DFT results

With r2SCAN, we obtain for La4Ta11VO36 [P1] a total spin moment of 0.00 μB per formula unit.

With r2SCAN, we obtain for Mo3FeNi2C [#227] a total spin moment of 3.56 μB per formula unit.

With r²SCAN+rVV10, we obtain for Rb3Li2CuSb2 [#166] a total spin moment of 0.00 μB per formula unit.

Calculations on CdCl2-type CoCl2 [#166] with PBE (remark: in its own antiferromagnetic order) yield a total spin moment of 0.00 μB per formula unit.